Simulation summary

r²SCAN gives Ho5Tl3 in I4/mcm an elastic constant (C11) of 121 GPa, an elastic constant (C12) of 30.9 GPa, an elastic constant (C13) of 48.0 GPa, an elastic constant (C33) of 69.1 GPa, an elastic constant (C44) of 49.4 GPa and an elastic constant (C66) of 41.5 GPa.

r²SCAN gives Mg2Pd3O8 in C2/m an electrons per atom (filled shells, Pd 4d) of 7.8, a band centre from the valence band top (filled shells, Pd 4d) of -4.01 eV, an electrons per atom (filled shells, O 2p) of 5.0 and a band centre from the valence band top (filled shells, O 2p) of -3.33 eV.

B3LYP gives RbSb in P2_12_12_1 (on the r2SCAN+rVV10 structure) a theoretical band gap of 1.53 eV. Measurements on it find a band gap of 0.88 eV.

r²SCAN predicts that LaSc3Pt2 in Pmc21 has an interband ε2 (0.5 eV) of 95, an interband ε2 (0.75 eV) of 47, an interband ε2 (1 eV) of 26, an interband ε2 (1.25 eV) of 23, an interband ε2 (1.5 eV) of 25 and an interband ε2 (2 eV) of 17.

r²SCAN+U gives MgFeO3 in R-3 a largest spin moment within a sphere of 3.89 μB.

vdW-DF-cx gives rutile TaO2 a density of states within about 0.2 eV of the Fermi level of 0.411 states/eV per atom.

r²SCAN+rVV10 predicts that amorphous germanium tellurium oxide (Ge0.46Te0.54O2) (remark: a learned potential made the glass) has a Cahill-Pohl minimum thermal conductivity at 300 K of 0.64 W/(m K), a Cahill-Pohl minimum thermal conductivity at high temperature of 0.67 W/(m K), a longitudinal speed of sound of 3.44 km/s and a transverse speed of sound of 1.95 km/s.

MS0 gives ordered SnSe0.5Te0.5 in Cm (-0.5% uniaxial strain along [100]) a hole mass (harmonic mean over directions) of 0.141 m_e.

r²SCAN+SOC gives mobile holes (h⁺) in NbRhSi in Pnma (remark: The undoped crystal's own electrons and holes change the coefficient by 10 μV/K or more up to 10²¹ per cm³ at 300 K, up to 10²¹ at 600 K and up to 10²¹ at 900 K, and the second set's often at heavier doping and lower temperature too. Those values hang on the overlap, and on giving electrons and holes the same relaxation time. HSE06 gives these bands no gap) a highest power factor over relaxation time (300 K) of 0.85 ×10¹⁰ W/(m K² s), a highest power factor over relaxation time (600 K) of 1.6 ×10¹⁰ W/(m K² s) and a highest power factor over relaxation time (900 K) of 2.3 ×10¹⁰ W/(m K² s).

mBJ predicts that BaPtWO6 in P312 (remark: doubtful) has a mean electron effective mass of 3.06 electron masses.

r²SCAN gives TiPd6Sb in P4/mmm a states at Fermi level with spin-orbit coupling of 0.48 per eV per atom.

r²SCAN+rVV10 predicts that Mg5BiSb2 in Immm has a states at the Fermi level per eV per atom of its element (Bi 6s) of 0.004, a states at the Fermi level per eV per atom of its element (Bi 6p) of 0.42, a states at the Fermi level per eV per atom of its element (Sb 5s) of 0.010 and a states at the Fermi level per eV per atom of its element (Sb 5p) of 0.24.

HSE predicts that ordered CuIn0.5Ga0.5O2(01-11) surface in P-3m1 (terminated by half a plane of Ga, with O beneath, from the bulk band edges) has a surface ionization energy of 5.00 eV.

r²SCAN predicts that LaScRhSi2 in I-4m2 has an electrons per atom (filled shells, La 5d) of 2.3, a band centre from the Fermi level (filled shells, La 5d) of -2.28 eV, an electrons per atom (filled shells, La 4f) of 0.2, a band centre from the Fermi level (filled shells, La 4f) of -1.64 eV, an electrons per atom (filled shells, Sc 3d) of 1.9 and a band centre from the Fermi level (filled shells, Sc 3d) of -1.93 eV.

HSE gives Ba3(BO3)(PO4) in P6_3mc an electronic permittivity of 2.89, a refractive index of 1.70, a birefringence of 0.027, a reflectance below the gap of 0.067 and an electronic polarisability of 17.9 Å³ per formula unit.

r²SCAN predicts that HfFeRh4Zn2 in P4/mmm has a mean Bader charge (Hf) of 1.74 e, a mean Bader charge (Fe) of 0.72 e, a mean Bader charge (Rh) of -0.78 e and a mean Bader charge (Zn) of 0.33 e.

r²SCAN gives Y2Si2Se7 in C2/m a mean distance from the Se site to its first shell of neighbours of 2.265 Å.

r²SCAN+rVV10 gives Sn(100) on a Pt2Si(100) substrate, coincidence cell 2 a work of separation of 1.84 J/m², a shortest distance across of 2.74 Å and a contact potential of -1.16 eV.

r²SCAN gives WPd12Sn3 in P4/mmm a net magnetic moment of 0.06 μB per atom.

r²SCAN+U+rVV10 predicts that Fe(NO3)2(1 0 -1) surface in C2/c has a surface energy of 0.30 J/m².

r²SCAN+U gives SrMn2CrF8 in Cmmm an electron density of states mass of 0.61 m_e, an effective density of conduction states at 300 K of 1.2e+19 per cm³, a distance to the next conduction band of its spin of 0.20 eV, a hole mass of 5.8 m_e, a hole density of states mass of 11 m_e and an effective density of valence states at 300 K of 9.7e+20 per cm³.

r²SCAN predicts that Y2Ge3 in C2/m has a lattice constant a of 7.576 Å, a lattice constant b of 8.365 Å, a lattice constant c of 4.062 Å, a density of 6.042 g/cm³, a mean distance to the nearest neighbour of 2.772 Å and a mean distance from Ge to its 8 nearest neighbours of 2.918 Å.

HSE predicts that TlCaNdCl6 in P-31c (remark: 4f levels left out) has a theoretical least direct gap of 5.35 eV, a theoretical band gap with spin-orbit coupling of 5.01 eV and a theoretical least direct gap with spin-orbit coupling of 5.09 eV.

r²SCAN predicts that BaLuCuS2Se in Cmcm has a density of 6.042 g/cm³, a mean distance to the nearest neighbour of 2.560 Å, a lattice constant a of 4.010 Å, a lattice constant b of 13.75 Å, a lattice constant c of 10.34 Å and a mean distance from the Lu site to its 6 nearest neighbours of 2.742 Å.

r²SCAN gives In2Ga5Al in P-1 a reflectance (450 nm) of 84 %, a reflectance (550 nm) of 82 %, a reflectance (633 nm) of 82 % and a reflectance (650 nm) of 81 %.

HSE predicts that ScSbTe3 in Pnma has a theoretical least direct gap of 1.21 eV.

PET-OMat-S (machine-learned potential) gives Au4S3 in I4_1/amd (remark: without LO-TO splitting) a highest zone-center phonon frequency of 366 cm⁻¹.

SevenNet-l3i5 (machine-learned potential) gives SrCa2As2 in P-3m1 a formation energy of -1.17 eV per atom.

r²SCAN+rVV10 with HSE06 band edges gives monolayer GeS on Ti(0001) (remark: the sheet didn't stay whole; this method failed a lab check: a barrier's change between two contacts, against spectra) an electron barrier of 1.391 eV and a hole barrier of 1.009 eV.

rVV10 predicts that a 2D sheet of ordered Hf0.25Zr0.25Ti0.5Se2 in C2/m (2 layers) has a cleavage energy of 0.44 J/m².

DFT-LDA predicts that Y3RhZn2 in P4/mmm (remark: doubtful) has a density of states within about 0.2 eV of the Fermi level of 0.796 states/eV per atom.

r²SCAN gives ScMgIrCu in F-43m a states at the Fermi level per eV per atom of its element (Sc 3d) of 0.83, a states at the Fermi level per eV per atom of its element (Ir 5d) of 0.26 and a states at the Fermi level per eV per atom of its element (Cu 3d) of 0.074.